DFT results

| Compound | Space group | Method | Result |
|---|---|---|---|
| Ru<sub>2</sub>C | Pnnm | DFT-PBEsol | volume of the conventional unit cell 66.86 Å³; number of formula units Z 2; volume per atom 11.14 Å³ |
| double perovskite Ba<sub>2</sub>MgMoO<sub>6</sub> | - | r2SCAN+rVV10 | conventional cell volume (40 atoms) 525.2 Å³ |
| PtPd<sub>2</sub> | Cmcm | r2SCAN+SOC | cell volume V (12 atoms) 180.2 Å³; volume per atom 15.02 Å³ |
| cubic PbMoO<sub>3</sub> | - | r2SCAN+rVV10 | conventional cell volume 63.21 Å³; number of atoms in the cell 5; volume per atom 12.64 Å³ |
| tetragonal GeO<sub>2</sub> | - | rigid-ion Morse (force field) | volume of the unit cell (Z = 2) 56.42 Å³ |
| Heusler ScCo<sub>2</sub>Sn | - | DFT-r2SCAN | conventional cell volume (16 atoms) 235.8 Å³ |
| orthorhombic BaTiO<sub>3</sub> | - | CHGNet 0.3.0 (machine-learned potential) | conventional cell volume 135.8 Å³; number of formula units Z 2; volume per atom 13.58 Å³ |
| zeta-V<sub>2</sub>O<sub>5</sub> | C2/m | r2SCAN+U | volume of the conventional unit cell 523.7 Å³; number of formula units Z 6 |
| RbNbTeO<sub>6</sub> | Imma | DFT-r2SCAN | volume of the unit cell (36 atoms) 545.8 Å³ |
| orthorhombic YF<sub>3</sub> | - | HSE06+D3 | unit cell volume 189.0 Å³; number of formula units Z 4 |
| Au<sub>5</sub>Ni | P4/mmm | r2SCAN+rVV10 | volume of the unit cell (6 atoms) 96.31 Å³ |
| CuRh<sub>3</sub> | Pm-3m | PET-MAD-S 1.6 (machine-learned potential) | unit cell volume (4 atoms) 53.32 Å³ |